Computed values

Within DD-PBE0, C$_8$H$_8$Br$_4$ in P2$_1$/c is found to have a calculated band gap of 5.75 eV. Within r2SCAN meta-GGA, KSbF6 in Ia-3 is found to have a calculated band gap of 6.31 eV. Within HSE06 hybrid DFT, Ba11Os4O24 in I41/a is found to have a calculated band gap of 1.33 eV. Within r2SCAN+rVV10, Sr8SbP4 in C2/m is found to have a calculated band gap of 0.00 eV. Sr$_2$Pd$_4$SnGe$_3$ (strontium palladium tin germanide) in P$\bar{4}$m2 was studied in DFT (PBEsol), where its calculated band gap equals 0.00 eV. Within r2SCAN+rVV10, Cu2Ni3Sn2 in R-3m is found to have a calculated band gap of 0.00 eV. Within HSE06 hybrid DFT, KNaNb$_2$S$_6$ (potassium sodium niobium sulfide) in Pmm2 is found to have a calculated band gap of 0.38 eV. Within AM05, CsBiN (cesium bismuth nitride) in C2/m (+2% (010) biaxial strain) is found to have a calculated band gap of 0.00 eV. Within HSE06 hybrid DFT, LaLuO2 in R-3m is found to have a calculated band gap of 0.00 eV. Within DD-r2SCANH, La$_2$OTe$_2$ in Ibam is found to have a calculated band gap of 1.17 eV. Tl5SrTiTaSe8 in P2 was studied in r2SCAN+rVV10, where its calculated band gap equals 2.06 eV. Pb$_3$STe$_3$Zn in R3m was studied in HSE06 hybrid DFT (remark: doubtful: this method may have relaxed the cell to another structure than the given one), where its calculated band gap equals 0.65 eV. Within HSE06 hybrid DFT, Ge$_2$HfO$_6$ in P4$_2$/mnm is found to have a calculated band gap of 4.49 eV. ScAlCO in P63mc was studied in r2SCAN meta-GGA, where its calculated band gap equals 1.51 eV. As$_2$BiCd$_2$SbSn$_2$ in C2 (under 0.5 GPa) was studied in HISS, where its calculated band gap equals 0.25 eV. thorium disulfide in P4/nmm was studied in DFT (PBEsol), where its calculated band gap equals 0.32 eV. Pb$_2$MgZn$_3$S$_6$ (lead magnesium zinc sulfide) in Pm was studied in GLLB-SC, where its calculated band gap equals 2.81 eV. stannous sulfate in Pnma was studied in GW (G0W0 from r2SCAN), where its calculated band gap equals 6.56 eV. Cu2MgSiTe4 in I-42m was studied in r2SCAN+rVV10, where its calculated band gap equals 1.02 eV. Within TM, SSe$_3$SnTi in P3m1 (under 1.5 GPa) is found to have a calculated band gap of 0.19 eV. Within HSE06 hybrid DFT, intermetallic Fe$_3$Pd$_3$Pt$_2$ in Cmmm is found to have a calculated band gap of 0.00 eV. intermetallic Rh$_2$Mg$_3$ in P$\bar{3}$m1 (using the Rh$_2$In$_3$ cell parameters) was studied in HSE12s, where its calculated band gap equals 0.00 eV. B2AsP in P-4m2 (1 + 1 superlattice) was studied in DFT (PBEsol), where its calculated band gap equals 0.92 eV. Within vdW-DF3-opt2, CsRbAu2Se2 in Amm2 is found to have a calculated band gap of 1.57 eV.